[r2SCAN meta-GGA] copper germanium sulfide (Cu2GeS3) in Cmc21, #36: unit cell volume (Z = 4) = 439.0 Å³
[r2SCAN meta-GGA] EuAu2AlSi in P4/nmm, #129: cell volume = 198.1 Å³, number of formula units Z = 2, volume per atom = 19.81 Å³
[optB88-vdW] Be2CdZn2Se5 in R3m: unit cell volume (hexagonal axes, 30 atoms) = 661.4 Å³
[r2SCAN meta-GGA] Ti2W11Al5 in P2/m: volume of the conventional unit cell (18 atoms) = 283.9 Å³
[r2SCAN meta-GGA] Zr2VFe3 in P63/mmc, #194: unit cell volume (12 atoms) = 184.4 Å³
[r2SCAN+rVV10] Sr2SeBr2F in Ibam, #72: volume of the unit cell = 637.2 Å³, number of atoms in the cell = 24
[r2SCAN+D3(BJ)-ATM] In2S2Se in P-3m1, #164: cell volume (Z = 1) = 136.5 Å³
[HSE06 hybrid DFT] scandium(III) telluride (Sc2Te3) in R-3, #148: cell volume (hexagonal axes, Z = 6) = 912.0 Å³, volume per atom = 30.40 Å³
[rev-vdW-DF2] GeNS3 in R-3, #148: cell volume V (hexagonal axes, Z = 6) = 533.1 Å³
[r2SCAN+rVV10] Sn3Ge2Se10 in P-3m1, #164 (remark: doubtful: it relaxed to a cell whose proportions differ from the given one's by over 8%): unit cell volume = 374.2 Å³, number of formula units Z = 1
[PET-OMAD-S (machine-learned potential)] Cd4ZnS2Se3 in Imm2, #44: cell volume = 509.0 Å³, number of formula units Z = 2, volume per atom = 25.45 Å³
[SevenNet-0 (machine-learned potential)] Al7P3As2Sb2 in R3m, #160: volume of the conventional unit cell (hexagonal axes) = 1002 Å³, number of formula units Z = 3, volume per atom = 23.85 Å³
[LAK] MoTiSiC3 in P3m1, #156: unit cell volume (6 atoms) = 74.29 Å³
[EAM (force field)] AgAu in P63/mmc, #194: unit cell volume = 67.21 Å³, number of formula units Z = 2, volume per atom = 16.80 Å³
[r2SCAN+rVV10] TaWN in P4/nmm, #129: volume of the conventional unit cell (Z = 2) = 74.04 Å³
[r2SCAN meta-GGA] K2AgRhF6 in R3, #146: unit cell volume (hexagonal axes, Z = 3) = 483.9 Å³, volume per atom = 16.13 Å³
[DFT (PBE)] rubidium perchlorate (RbClO4) in I41/amd, #141: unit cell volume = 429.6 Å³, number of atoms in the cell = 24
[r2SCAN+rVV10] SnGeSe2S in P21, #4: volume of the unit cell (20 atoms) = 530.6 Å³
[r2SCAN meta-GGA] Sc2Cu17 in R-3m, #166: unit cell volume (hexagonal axes, 57 atoms) = 734.2 Å³
[r2SCAN meta-GGA] KScHf2O6 in Amm2, #38: unit-cell volume (20 atoms) = 272.5 Å³, volume per atom = 13.62 Å³
[SevenNet-0 (machine-learned potential)] dipotassium oxide (K2O) in P-3, #147: unit cell volume (9 atoms) = 202.4 Å³
[r2SCAN meta-GGA] W4B in Pmmn, #59: cell volume V (Z = 8) = 547.2 Å³
[DFT (PBEsol)] In3Ga2AlAs6 in P3m1, #156: unit cell volume (Z = 1) = 305.5 Å³
[r2SCAN+D4] SbO(OH) in Cmc21, #36: unit-cell volume = 233.1 Å³, number of atoms in the cell = 16